Calculated properties

- CaY2Te4 [No. 74], at T = 300 K: r²SCAN+rVV10 frequency below which heat is carried in 100 nm grains (50%) 54 cm-1, frequency below which heat is carried in 100 nm grains (90%) 120 cm-1
- IrSi3As2 [P1], at 600 K: DFT-r2SCAN frequency below which heat is carried in 100 nm grains (50%) 77 cm-1, frequency below which heat is carried in 100 nm grains (90%) 122 cm-1
- alpha-iodic acid, at T = 300 K: r²SCAN+rVV10 frequency below which heat is carried in 100 nm grains (50%) 52 cm-1
- BaBiO2I [No. 63], at T = 600 K: DFT-r2SCAN frequency below which heat is carried in 100 nm grains (50%) 45 cm-1, frequency below which heat is carried in 100 nm grains (90%) 325 cm-1
- LaCoSeO6 [No. 149], at T = 600 K: r²SCAN+U frequency below which heat is carried in 100 nm grains (50%) 97 cm-1, frequency below which heat is carried in 100 nm grains (90%) 363 cm-1
- ZnSnSbAs [No. 24], at T = 300 K: r²SCAN+rVV10 frequency below which heat is carried in 100 nm grains (50%) 51 cm-1, frequency below which heat is carried in 100 nm grains (90%) 106 cm-1
- copper chromium disulfide [No. 160], at T = 300 K: DFT-r2SCAN frequency below which heat is carried in 100 nm grains (50%) 99 cm-1, frequency below which heat is carried in 100 nm grains (90%) 210 cm-1
- HT-lithium cobalt oxide, at T = 600 K: r²SCAN+U frequency below which heat is carried in 100 nm grains (50%) 211 cm-1, frequency below which heat is carried in 100 nm grains (90%) 346 cm-1
- Cs2NaYSb2 [Ibam], at 300 K: r²SCAN+rVV10 frequency below which heat is carried in 100 nm grains (50%) 31 cm-1, frequency below which heat is carried in 100 nm grains (90%) 114 cm-1
- beta-strontium cyanamide, at T = 300 K: DFT-r2SCAN frequency below which heat is carried in 100 nm grains (50%) 82 cm-1, frequency below which heat is carried in 100 nm grains (90%) 156 cm-1
- In3AsS3 [No. 8], at T = 300 K: r²SCAN+rVV10 frequency below which heat is carried in 100 nm grains (50%) 42 cm-1, frequency below which heat is carried in 100 nm grains (90%) 93 cm-1
- LaPO4 [P21/c], at 300 K: DFT-r2SCAN frequency below which heat is carried in 100 nm grains (50%) 70 cm-1, frequency below which heat is carried in 100 nm grains (90%) 247 cm-1
- Ba2CaP2 [No. 14], at T = 600 K: r²SCAN+rVV10 frequency below which heat is carried in 100 nm grains (50%) 33 cm-1, frequency below which heat is carried in 100 nm grains (90%) 190 cm-1
- HoBi2O4Br [P4/mmm], at 300 K: DFT-r2SCAN frequency below which heat is carried in 100 nm grains (50%) 71 cm-1, frequency below which heat is carried in 100 nm grains (90%) 319 cm-1
- YVO3 [No. 185], at T = 300 K: r²SCAN+U frequency below which heat is carried in 100 nm grains (50%) 94 cm-1, frequency below which heat is carried in 100 nm grains (90%) 194 cm-1
- BiIn2TaO8 [No. 65], at T = 300 K: DFT-r2SCAN frequency below which heat is carried in 100 nm grains (50%) 94 cm-1, frequency below which heat is carried in 100 nm grains (90%) 230 cm-1
- ScGa2MoO6 [C2/c], at 300 K: r²SCAN+U frequency below which heat is carried in 100 nm grains (50%) 97 cm-1, frequency below which heat is carried in 100 nm grains (90%) 243 cm-1
- LiFeGe2O6 [No. 15], at T = 300 K: r²SCAN+U frequency below which heat is carried in 100 nm grains (50%) 81 cm-1, frequency below which heat is carried in 100 nm grains (90%) 203 cm-1
- Tb3Si2S8I [No. 15], at T = 600 K: DFT-r2SCAN frequency below which heat is carried in 100 nm grains (50%) 36 cm-1, frequency below which heat is carried in 100 nm grains (90%) 222 cm-1
- RbSm2CuSe4 [Cmcm], at 300 K: r²SCAN+rVV10 frequency below which heat is carried in 100 nm grains (50%) 43 cm-1, frequency below which heat is carried in 100 nm grains (90%) 97 cm-1
- Au3F8 [No. 14], at T = 300 K: r²SCAN+rVV10 frequency below which heat is carried in 100 nm grains (50%) 34 cm-1, frequency below which heat is carried in 100 nm grains (90%) 122 cm-1
- CrSnMoO6 [No. 102], at T = 600 K: r²SCAN+U frequency below which heat is carried in 100 nm grains (50%) 107 cm-1, frequency below which heat is carried in 100 nm grains (90%) 275 cm-1
- ordered Hg0.5Cd0.5Te [No. 8], at T = 300 K: r²SCAN+rVV10 frequency below which heat is carried in 100 nm grains (50%) 29 cm-1, frequency below which heat is carried in 100 nm grains (90%) 76 cm-1
- Cd3Te2S [No. 156], at T = 300 K: r²SCAN+rVV10 frequency below which heat is carried in 100 nm grains (50%) 33 cm-1, frequency below which heat is carried in 100 nm grains (90%) 85 cm-1
- perovskite LuGaO3 [No. 62], at T = 300 K: DFT-r2SCAN frequency below which heat is carried in 100 nm grains (50%) 79 cm-1, frequency below which heat is carried in 100 nm grains (90%) 311 cm-1
- CaSiP2 [No. 92], at T = 600 K: DFT-r2SCAN frequency below which heat is carried in 100 nm grains (50%) 63 cm-1, frequency below which heat is carried in 100 nm grains (90%) 229 cm-1
- CaTiTeO6 [No. 163], at T = 300 K: DFT-r2SCAN frequency below which heat is carried in 100 nm grains (50%) 86 cm-1, frequency below which heat is carried in 100 nm grains (90%) 222 cm-1
- Sr2ZnWO6 [P21/c], at 300 K: DFT-r2SCAN frequency below which heat is carried in 100 nm grains (50%) 78 cm-1, frequency below which heat is carried in 100 nm grains (90%) 363 cm-1
- Ba2Mn(PO4)2 [No. 14], at T = 300 K: r²SCAN+U frequency below which heat is carried in 100 nm grains (50%) 40 cm-1, frequency below which heat is carried in 100 nm grains (90%) 208 cm-1
- Rb2PbTh2Te6 [No. 12], at T = 300 K: r²SCAN+rVV10 frequency below which heat is carried in 100 nm grains (50%) 28 cm-1, frequency below which heat is carried in 100 nm grains (90%) 67 cm-1
- Tb3CuSiS7 [No. 173], at T = 600 K: DFT-r2SCAN frequency below which heat is carried in 100 nm grains (50%) 44 cm-1, frequency below which heat is carried in 100 nm grains (90%) 114 cm-1
- SiS2-type beryllium chloride, at T = 600 K: r²SCAN+rVV10 frequency below which heat is carried in 100 nm grains (50%) 127 cm-1, frequency below which heat is carried in 100 nm grains (90%) 296 cm-1